Calculated properties

Calculations on La4N2S3 (Pnnm) with r²SCAN yield an elastic constant (C44) of 48.6 GPa, an elastic constant (C55) of 45.3 GPa and an elastic constant (C66) of 29.8 GPa.